Calculated properties

PtBi on GaN(000-1); DFT (r2SCAN); areal energy density of the interface 1.66 J/m^2
As6 Ba2 O11 [P1, #1]; DFT (r2SCAN); C24 -5.7 GPa; C25 -5.6 GPa; C26 11.2 GPa; C34 -1.7 GPa; C35 -2.9 GPa; C36 5.3 GPa
Bi1 Cl1 O3 Se1 [Pnma, #62]; DFT (r2SCAN); 1D u_rms(Bi) at 0 K 0.035 angstrom; 1D u_rms(Se) at 0 K 0.042 angstrom; 1D u_rms(Cl) at 0 K 0.068 angstrom; 1D u_rms(O) at 0 K 0.064 angstrom
La1 O6 Ti3 [C2/c, #15]; r2SCAN+U; maximum local moment m_max 0.66 Bohr magnetons; magnetisation μ_0M 0.00 T; FM stabilisation energy against the most favourable competing order -99 meV per magnetic atom
caesium hexachlorogermanate [Fm-3m, #225], hydrogen interstitial (H_i); r2SCAN+rVV10 with HSE06 band edges; number of unpaired electrons in the +1 charge state 0.00; number of unpaired electrons in the 0 charge state 1; number of unpaired electrons in the -1 charge state 0.00
Ga1 In1 Mg1 S4 [I-4, #82]; r2SCAN + SOC; spin-orbit splitting energy Δ_0 of the valence band 0.073 eV; hole-band spin splitting 0.00 meV; spin-splitting energy ΔE (CB) 0.00 meV
(010)-oriented Pb3 Sn1 Te4 surface [Pmn2_1, #31], Te-terminated, with Sn beneath, from the bulk band edges; hybrid DFT (HSE06); surface EA 3.52 eV
Al1 O1 Zr3 [Cmcm, #63]; DFT (r2SCAN); superconducting transition temperature for μ* = 0.10 1.0 K; superconducting transition temperature for μ* = 0.16 0.16 K